r2SCAN + SOC predicts that HgCd4Se5 [R3m] (remark: The undoped crystal's own electrons and holes change the coefficient by 10 μV/K or more up to 10¹⁸ per cm³ at 600 K and up to 10¹⁹ at 900 K, and the second set's often at heavier doping and lower temperature too. Those values, of which some even have their sign reversed, hang on the gap, and on giving electrons and holes the same relaxation time. r2SCAN usually makes a gap too narrow. HSE06 gives these bands a gap of 0.86 eV) has a Seebeck coefficient Sa of the undoped material at 300 K of -543 μV K⁻¹, a Seebeck coefficient Sa of the undoped material at 600 K of -293 μV K⁻¹, a Seebeck coefficient Sa of the undoped material at 900 K of -207 μV K⁻¹, an intrinsic c-axis thermopower at 300 K of -734 μV K⁻¹, an intrinsic c-axis thermopower at 600 K of -383 μV K⁻¹ and an intrinsic c-axis thermopower at 900 K of -268 μV K⁻¹.
r2SCAN+rVV10 gives AcIBrF [R3m, rhombohedral] a Vzz at the Ac nucleus of 28.7 ×10²¹ V/m², an electric field gradient asymmetry η at the actinium nucleus of 0.00, a Vzz at the I nucleus of 6.26 ×10²¹ V/m², an electric field gradient asymmetry η at the iodine nucleus of 0.00, an abs(CQ) for I of 104 MHz and a highest zero-field quadrupole resonance frequency of the I nuclei of 31.2 MHz.
r2SCAN meta-GGA predicts that Ca4YO(BO3)3 [Cm] (at 300 K) has a phonon frequency below which 90% of the heat is carried of 282 cm^-1.
r2SCAN meta-GGA predicts that a (100) film of V5GaAl2 (about 9 Å thick ({110} on the underlying tetragonal axes)) has a mean density of states in a window of roughly ±0.2 eV centred on EF of 0.797 states/eV per atom.
r2SCAN meta-GGA predicts that La2MgNi2 [P4/mbm, tetragonal] (remark: without LO-TO splitting) has a highest Γ-point phonon frequency of 213 cm^-1.
r2SCAN meta-GGA predicts that Hf4PtAg [P4/mmm] has an absorptive part of the interband relative permittivity at 0.5 eV of 51, an absorptive part of the interband relative permittivity at 0.75 eV of 43, an absorptive part of the interband relative permittivity at 1 eV of 31, an absorptive part of the interband relative permittivity at 1.25 eV of 28, an absorptive part of the interband relative permittivity at 1.5 eV of 29 and an absorptive part of the interband relative permittivity at 2 eV of 21.
r2SCAN meta-GGA gives SrPdBN [P4/nmm, tetragonal] an absorptive part of the interband relative permittivity at 3 eV of 9.8 and an absorptive part of the interband relative permittivity at 5 eV of 3.6.
r2SCAN+rVV10 predicts that C18H18N2O2 [P-1, triclinic] has an electron occupation of the 2p subshell per carbon atom of 2.8, a C 2p-band center vs. VBM (occupied states) of -4.82 eV, an electron occupation of the 1s subshell per hydrogen atom of 0.7, a H 1s-band center vs. VBM (occupied states) of -5.55 eV, an electron occupation of the 2p subshell per oxygen atom of 4.7 and an O 2p-band center vs. VBM (occupied states) of -3.11 eV.
DFT (PBEsol) gives BaAl2O4 [P6322] (+0.75% uniaxial strain along [1-100]) an E_strain of 0.273 meV/atom and a uniaxial tensile stress (negative in compression) of 0.789 GPa.
HSE06 + SOC gives hole transport in Pb2PdCl6 [P2_1/c, monoclinic] a S at carrier concentration 1e+18 cm⁻³ and T = 900 K of 754 μV K⁻¹, a S at carrier concentration 1e+19 cm⁻³ and T = 900 K of 556 μV K⁻¹, a S at carrier concentration 1e+20 cm⁻³ and T = 900 K of 357 μV K⁻¹ and a S at carrier concentration 1e+21 cm⁻³ and T = 900 K of 160 μV K⁻¹.
r2SCAN+rVV10 gives Cs3VTe4 [P2_13, cubic] a ρ of 4.43 g/cc, an energy relative to competing phases of 32 meV/atom and a cohesive energy of the solid of 3.12 eV atom⁻¹.
HSE06 hybrid DFT predicts that PrHfSbO6 [P312, trigonal] (remark: 4f levels left out) has a calculated energy band gap of 5.18 eV.
r2SCAN meta-GGA gives ThInH [Cmcm] a calculated electronic band gap Eg with SOC included of 0.00 eV.
r2SCAN+rVV10 gives FrK2Cu3P2 [R-3m, rhombohedral] a ΔEf of -0.40 eV atom⁻¹.
HSE06 hybrid DFT gives CsGeB3O7 [Pna2_1, orthorhombic] a calculated minimum vertical gap between the valence and conduction bands of 6.72 eV and a calculated electronic band gap Eg with SOC included of 6.72 eV. Experimentally, it has a band gap of 5.76 eV.
r2SCAN+rVV10 predicts that Tl4GeS4 [Cc, monoclinic] has a stiffness matrix element C46 of 2.2 GPa.
r2SCAN meta-GGA predicts that Tl3Pb4 [I4/mmm, tetragonal] has a ΔEf of -0.02 eV atom⁻¹.
HSE06 + SOC predicts that the interface of Al0.5625Ga0.4375As0.625Sb0.375 with GaAs0.3125Sb0.6875, (001) orientation, at the in-plane lattice constant of InP has a conduction-band offset (GaAs0.3125Sb0.6875 minus Al0.5625Ga0.4375As0.625Sb0.375) of -0.287 eV, a valence-band offset (Al0.5625Ga0.4375As0.625Sb0.375 minus GaAs0.3125Sb0.6875) of -0.492 eV, a calculated Eg(Al0.5625Ga0.4375As0.625Sb0.375) of 1.431 eV and a calculated Eg(GaAs0.3125Sb0.6875) of 0.652 eV.
r2SCAN+rVV10 predicts that Y2Mg2Ru [I4/mmm, tetragonal] has a degree of current spin polarization (negative when minority-spin dominated) of 0.00 %, a vF (rms) of 6.20 10⁵ m/s, a smallest principal plasma frequency of 4.09 eV, a resistivity–MFP product of 16.1 10⁻¹⁶ Ω m², a ρ × λ (best axis) of 11.5 10⁻¹⁶ Ω m² and a resistivity × electron MFP, worst axis of 20.0 10⁻¹⁶ Ω m².
r2SCAN+U gives YNi7O12 [Im-3] a bare Drude plasma energy of 2.63 eV, a percentage of solar radiation absorbed by an opaque slab of 63 %, a light transmittance τv of a 10 nm layer of 59 % and an average interband dielectric loss factor ε″ over the 800–2500 nm band of 12.
r2SCAN+rVV10 with HSE06 band edges gives cubic CoO(100) with a cubic RuAl(100) overlayer (remark: this method failed a lab check: a barrier's change between two metals on one substrate) an n-type barrier height of 2.06 eV and a p-type barrier height of 1.55 eV.
r2SCAN meta-GGA gives NbRu5Si4 [P4/mmm] an optical reflectivity R at 450 nm of 45 %, an optical reflectivity R at 550 nm of 45 %, an optical reflectivity R at 633 nm of 42 % and an optical reflectivity R at 650 nm of 41 %.
PET-OMat-S (machine-learned potential) gives Ni2Ag3 [R-3m, rhombohedral] a ΔEf of 0.23 eV atom⁻¹.
r2SCAN+rVV10 gives RbK2AsCl6 [R3, rhombohedral] an average volume per atom of 31.4 Å³ per atom.